Calculated properties

AlCo [Pnma] by r2SCAN => unit cell volume (Z = 4) 93.52 Å³
Y2RuSi2 [P4/mbm] by AM05 => unit cell volume 185.4 Å³, number of formula units Z 2
CaTh2N2H4 [Imm2] by r2SCAN => unit cell volume (Z = 2) 262.1 Å³
rhodium monoboride [Pnma] by r2SCAN => unit cell volume 77.36 Å³, number of atoms in the cell 8, volume per atom 9.670 Å³
Cd3HgSe3Te [Cm] by r²SCAN+D3(BJ)-ATM => unit cell volume (16 atoms) 481.8 Å³
Ca3VO4 [Pm-3m] by r2SCAN => unit cell volume (Z = 1) 101.9 Å³
iron triantimonide [R-3c] by PBE => unit cell volume (hexagonal axes) 556.1 Å³, number of atoms in the cell 24, volume per atom 23.17 Å³
Zr4S2Se5Te [P3m1] by r²SCAN+D3(BJ) => unit cell volume (12 atoms) 305.0 Å³, volume per atom 25.42 Å³
Bi2S3 [R-3m] by vdW-DF-cx => unit cell volume (hexagonal axes) 384.9 Å³, number of formula units Z 3, volume per atom 25.66 Å³
L12 YPt3 by r2SCAN => unit cell volume (Z = 1) 68.92 Å³
RbTlSe2 [I4/mcm] by PBE => unit cell volume (16 atoms) 533.0 Å³
manganese aluminum germanide [I4mm] by PET-OMat-S (machine-learned potential) => unit cell volume (Z = 2) 78.69 Å³, volume per atom 13.12 Å³
PbMgSnS3 [Imm2] by HSE06 => unit cell volume (Z = 2) 277.3 Å³
CuBO3 [R-3c] by r2SCAN => unit cell volume (hexagonal axes, 30 atoms) 254.7 Å³
BaMgO2 [Pnma] by r2SCAN => unit cell volume 251.8 Å³, number of atoms in the cell 16
YVS4 [P-1] by BEEF-vdW => unit cell volume 320.3 Å³, number of formula units Z 2, volume per atom 26.69 Å³